DFT results

According to DFT-r2SCAN, YMg9Zn2 (I4_1/amd, tetragonal) has an average QTAIM atomic volume of Y of 23.9 Å^3, an average QTAIM atomic volume of Mg of 12.0 Å^3 and an average QTAIM atomic volume of Zn of 54.0 Å^3.
At the r2SCAN+rVV10 level, Bi4As2S3 (P-3m1) shows a bulk modulus B of 39 GPa.
According to DFT-r2SCAN, stannite Cu2CdSnS4 (for T = 300 K) has a lattice thermal conductivity (κl) along [100] of 6.5 W/m·K, a lattice thermal conductivity along the b axis of 6.5 W/m·K and a c-axis lattice thermal conductivity of 5.2 W/m·K.
According to DFT-r2SCAN, Ca2Ru2GeSi (P4mm) has a ηQ(Si) of 0.00.
At the r2SCAN+rVV10 level, CoSnSe3 (P21/m) shows a volume-normalized absorption cross section of a small nanosphere in water (400–700 nm) of 15 μm²/μm³ and a volume-normalized absorption cross section of a small nanosphere in water (700–1350 nm) of 4.0 μm²/μm³.
At the r2SCAN+rVV10 with HSE06 band edges level, the rhombohedral RbPrSe2(0001)/orthorhombic SrCaSn(001) heterointerface (remark: 4f levels left out) shows a valence band offset of RbPrSe2 with respect to SrCaSn of -2.52 eV and a conduction band offset of RbPrSe2 with respect to SrCaSn of -0.62 eV.
At the optB86b-vdW level, a neutral Co vacancy in HfVCo4 (F-43m) (24-atom cell) (remark: doubtful) shows a net spin magnetization integrated over the cell of 0.044 μB and a largest single-site spin moment (m_max) of 0.011 μB.
At the DFT-r2SCAN level, Ti2Pd3 (Cmcm, orthorhombic) (for T = 600 K) (remark: metallic, and in good metals electrons carry most of the heat; by r2SCAN, their part is 15 W/(m K) at 300 K; the lattice part leaves out scattering by electrons, so may be too high) shows a lattice thermal conductivity (κl) along [100] of 1.3 W/m·K, a lattice thermal conductivity along the b axis of 1.2 W/m·K and a c-axis lattice thermal conductivity of 1.5 W/m·K.
At the DFT-r2SCAN level, Ag2CuTeS4 (I-4, tetragonal) shows a volume-normalized absorption cross section of a small nanosphere in water (400–700 nm) of 17 μm²/μm³ and a volume-normalized absorption cross section of a small nanosphere in water (700–1350 nm) of 3.3 μm²/μm³.
At the MACE-MPA-0 (machine-learned potential) level, Ba2ZrTiN4 (P4mm) (-1.2% biaxial strain in the (001) plane) shows a lowest optical phonon frequency at Γ (imaginary shown as negative) of 75.90 cm^-1.
At the DFT-r2SCAN level, Mg16GaAl12 (I-43m, cubic) shows a Ga 4s partial density of states at the Fermi level per eV per Ga atom of 0.089, a Ga 4p partial density of states at the Fermi level per eV per Ga atom of 0.46 and an Al 3p partial density of states at the Fermi level per eV per Al atom of 0.29.
According to DFT-HSE06, Ca2H2BrI (P4mm, tetragonal) has an electron effective mass of 0.62 m_e.
At the DFT-r2SCAN level, Pd4Pt3Au (C2/m) shows a magnetisation μ0M of 0.22 T and a spin polarization at the Fermi level of -41 %.
At the HSE06+D3(BJ) level, a neutral S interstitial in ZrMo3S5Te3 (P3m1) (36-atom cell, from the pure elements) (remark: doubtful: it includes the strain energy of another functional's geometry) shows a formation energy E_f of -0.51 eV.
According to DFT-r2SCAN, PdSb2O6 (P-31m, trigonal) has a principal component of the electric field gradient at the antimony site of 6.44 ×10²¹ V/m², a ηQ(Sb) of 0.00, a Sb quadrupolar coupling constant CQ (absolute value) of 84.6 MHz, a highest Sb NQR frequency of 25.4 MHz, a principal component of the electric field gradient at the oxygen site of -11.7 ×10²¹ V/m² and a ηQ(O) of 0.23.
According to DFT-r2SCAN, CaSeO3 (P2_1/c, monoclinic) has a per-axis rms displacement of Ca atoms from equilibrium at 0 K of 0.049 Å, a per-axis rms displacement of Se atoms from equilibrium at 0 K of 0.038 Å and a per-axis rms displacement of O atoms from equilibrium at 0 K of 0.063 Å.
According to SevenNet-l3i5 (machine-learned potential), Ge3S2Se (P4/mmm) has a lowest optical phonon frequency at Γ (imaginary shown as negative) of -147.5 cm^-1.
At the DFT-HSE06 level, BaTiP2S8 (P-3, trigonal) shows a calculated smallest valence-to-conduction band gap at the same k-point of 1.703 eV.
According to r2SCAN+rVV10, Nb5Se8 (C2/m, monoclinic) has a layer exfoliation energy of 27.5 meV/Å².
According to r2SCAN shifted to the HSE06 gap, CsCN7 (P2_12_12_1, orthorhombic) has a refractive index na at 589 nm of 1.66, a RI at 589 nm (along b) of 1.86 and a refractive index for 589 nm light polarised parallel to the c-axis of 1.80.
According to DFT-r2SCAN, NbMoC (Fdd2, orthorhombic) has a shear modulus of 142 GPa, a Young's modulus of 364 GPa, a Poisson ratio of 0.28, a volumetric mass density of 8.46 g/cm3, an incompressibility K of 273 GPa and a universal elastic anisotropy (AU) of 0.06.
At the DFT-r2SCAN level, CaGe4O9 (C2, monoclinic) (for T = 600 K) shows a force from third-order IFCs as % of that from second-order IFCs at classical thermal displacements of 20, a percent of heat-carrying phonon scattering due to four-phonon processes of 10 and a coherence contribution to lattice thermal conductivity in percent of 25.
At the DFT-r2SCAN level, Nb6Zn7 (R-3m) shows a bulk modulus B of 162 GPa.
According to DFT-r2SCAN, Sr3MgGe2O8 (P-3m1, trigonal) has a shear modulus of 59.8 GPa, a Young's modulus of 150 GPa, a Poisson ratio of 0.25, a volumetric mass density of 4.91 g/cm3, an incompressibility K of 100 GPa and a universal elastic anisotropy (AU) of 0.45.